Calculated properties

Formula & Space group & Theory & Result \\
\hline
K3SbSe4 & R3c & r2SCAN+rVV10 & cell volume (hexagonal axes) 1508 Å³; number of formula units Z 6 \\
intermetallic Ti5Cr & Cmmm & SevenNet-0 (machine-learned potential) & volume of the unit cell (Z = 2) 194.1 Å³ \\
gold aluminum sulfide AuAlS2 & R-3m & rev-vdW-DF2 & unit cell volume (hexagonal axes, Z = 3) 232.7 Å³ \\
cesium silver titanium sulfide Cs2Ag2TiS4 & P42/mcm & GGA-PBE & cell volume V (18 atoms) 519.7 Å³ \\
praseodymium phosphide PrP5 & P21/m & r²SCAN & unit-cell volume (12 atoms) 263.0 Å³; volume per atom 21.92 Å³ \\
CeRhIn5 & P4/mmm & PBEsol, at 300 K with vibrations, on the crystal relaxed again in that & conventional cell volume 161.3 Å³; number of formula units Z 1 \\
SnSi4Ge4C & Cm & GGA-PBEsol & unit-cell volume (20 atoms) 395.4 Å³ \\
CdI2-type FeBr2 & - & rev-vdW-DF2 & volume of the conventional unit cell (3 atoms) 72.83 Å³ \\
ordered Zn1.5Cd0.5AlPN4 & P1 & GGA-PBEsol & cell volume (16 atoms) 172.2 Å³ \\
manganese tungsten bromide MnWBr5 & C2/m & r2SCAN+U+rVV10 & unit cell volume 842.8 Å³; number of atoms in the cell 28 \\
intermetallic Sc3CuPt & P2/m & HSE & unit cell volume (10 atoms) 203.2 Å³; volume per atom 20.32 Å³ \\
Cs2TlMg2Br7 & I4/mmm & r2SCAN+rVV10 & volume of the unit cell (Z = 2) 785.5 Å³; volume per atom 32.73 Å³ \\